crystal, space group, method, atomisation energy per atom including spin-orbit effects [eV atom⁻¹]
Mg3WO6, R-3, r2SCAN meta-GGA, 5.72
LiTaRuSi, F-43m, r2SCAN meta-GGA, 5.50
Nb12WO33, C2, r2SCAN meta-GGA, 6.70